Calculations on Sb_Sn in copper barium tin sulfide (BaCu₂SnS₄) in P3₁21, trigonal (optimal growth conditions for forming the defect) with r²SCAN with HSE06 band edges yield a defect formation energy E^f for a mid-gap Fermi level of 0.76 eV.